{"compound": "GaAl2P3", "space_group": "I-4m2", "method": "r2SCAN", "cell volume V [Å³]": 244.9, "number of formula units Z": 2}
{"compound": "RbFe2P4", "space_group": "I4/mmm", "method": "r2SCAN", "cell volume V (14 atoms) [Å³]": 249.9}
{"compound": "InGaAlN3", "space_group": "P3m1", "method": "r2SCAN", "volume of the conventional unit cell (Z = 1) [Å³]": 74.54, "volume per atom [Å³]": 12.42}
{"compound": "berndtite (tin disulfide)", "space_group": "P-3m1", "method": "optPBE-vdW", "conventional cell volume [Å³]": 72.70, "number of atoms in the cell": 3}
{"compound": "NaPCO", "space_group": "R3m", "method": "SevenNet-l3i5 (machine-learned potential)", "volume of the conventional unit cell (hexagonal axes, Z = 3) [Å³]": 266.8}
{"compound": "L12 PtNi3", "space_group": "Pm-3m", "method": "HSEsol", "remark": "doubtful: the run may have ended in a false, metastable or unconverged electronic or spin state", "volume of the conventional unit cell [Å³]": 48.07, "number of atoms in the cell": 4}
{"compound": "In2GeTeSe", "space_group": "P3m1", "method": "r²SCAN+rVV10", "unit cell volume (Z = 2) [Å³]": 306.4, "volume per atom [Å³]": 30.64}
{"compound": "K2NbO3F", "space_group": "I4mm", "method": "HSE06", "conventional cell volume [Å³]": 215.4, "number of formula units Z": 2, "volume per atom [Å³]": 15.39}
{"compound": "LaSc18Hf5N24", "space_group": "I4/mmm", "method": "r2SCAN", "unit cell volume (96 atoms) [Å³]": 1121, "volume per atom [Å³]": 11.68}
{"compound": "ZrHCl", "space_group": "R-3m", "method": "r2SCAN", "volume of the conventional unit cell (hexagonal axes) [Å³]": 283.9, "number of formula units Z": 6, "volume per atom [Å³]": 15.77}
{"compound": "Zr5Si3N", "space_group": "P63/mcm", "method": "r2SCAN", "volume of the conventional unit cell [Å³]": 304.9, "number of atoms in the cell": 18, "volume per atom [Å³]": 16.94}
{"compound": "Rb3Ac2Ta3O12", "space_group": "R3", "method": "HSE06", "unit cell volume (hexagonal axes) [Å³]": 918.0, "number of atoms in the cell": 60}
{"compound": "HfW2GeO8", "space_group": "Immm", "method": "PBEsol", "volume of the unit cell (Z = 2) [Å³]": 263.6, "volume per atom [Å³]": 10.98}
{"compound": "GaSc4N5", "space_group": "R-3m", "method": "PBEsol", "volume of the unit cell (hexagonal axes) [Å³]": 325.0, "number of atoms in the cell": 30}
{"compound": "B2 CoFe", "space_group": "Pm-3m", "method": "EAM (force field)", "cell volume V (Z = 1) [Å³]": 22.75}
{"compound": "silicon monotelluride", "space_group": "P-3m1", "method": "r²SCAN+D4", "unit cell volume (Z = 2) [Å³]": 135.1}
{"compound": "SnZrS2Se2", "space_group": "C2/m", "method": "optB88-vdW", "cell volume V (Z = 2) [Å³]": 299.0, "volume per atom [Å³]": 24.91}
{"compound": "Li2ZrMoO6", "space_group": "R3", "method": "MACE-MPA-0 (machine-learned potential)", "unit cell volume (hexagonal axes, Z = 3) [Å³]": 337.8}
{"compound": "ZrTi3N2", "space_group": "Amm2", "method": "r²SCAN+SOC", "volume of the unit cell [Å³]": 158.8, "number of atoms in the cell": 12}
{"compound": "TaNb2WO8", "space_group": "P-1", "method": "PBEsol", "volume of the unit cell (Z = 1) [Å³]": 138.0}
{"compound": "PbMgSSe", "space_group": "P2/m", "method": "PET-OMAD-S (machine-learned potential)", "conventional cell volume [Å³]": 188.8, "number of atoms in the cell": 8}
{"compound": "RbCdF2Br", "space_group": "P4mm", "method": "MS-PBEl", "cell volume [Å³]": 131.2, "number of atoms in the cell": 5}
{"compound": "CSiO4", "space_group": "R-3m", "method": "MACE-MPA-0 (machine-learned potential)", "volume of the conventional unit cell (hexagonal axes, 36 atoms) [Å³]": 486.6}
{"compound": "Sc4AlInN6", "space_group": "C2/m", "method": "PET-OMAD-S+D3(BJ) (machine-learned potential)", "unit cell volume [Å³]": 256.0, "number of atoms in the cell": 24}
{"compound": "cesium hexafluoroniobate", "space_group": "R-3", "method": "SevenNet-0+D3(BJ) (machine-learned potential)", "cell volume (hexagonal axes) [Å³]": 441.9, "number of formula units Z": 3}
{"compound": "PbHgSe2", "space_group": "P3m1", "method": "rev-vdW-DF2", "unit cell volume [Å³]": 230.1, "number of atoms in the cell": 8}
{"compound": "C49 hafnium disilicide", "space_group": "Cmcm", "method": "r2SCAN", "volume of the conventional unit cell [Å³]": 194.3, "number of formula units Z": 4}
{"compound": "Ti2Co2GeTe", "space_group": "I-42d", "method": "r2SCAN", "unit cell volume (24 atoms) [Å³]": 375.4}
{"compound": "Hf2CP", "space_group": "R-3m", "method": "r2SCAN", "unit cell volume (hexagonal axes, Z = 3) [Å³]": 181.1}
{"compound": "Ra3BaI8", "space_group": "Pm-3m", "method": "r²SCAN+rVV10", "cell volume V [Å³]": 587.4, "number of atoms in the cell": 12, "volume per atom [Å³]": 48.95}
{"compound": "Ga4Se3S", "space_group": "Pmc21", "method": "HSE06+D3", "unit cell volume [Å³]": 389.4, "number of atoms in the cell": 16, "volume per atom [Å³]": 24.34}
{"compound": "Zn2Se2·5H2O", "space_group": "C2", "method": "r²SCAN+D4", "unit cell volume [Å³]": 441.6, "number of atoms in the cell": 38}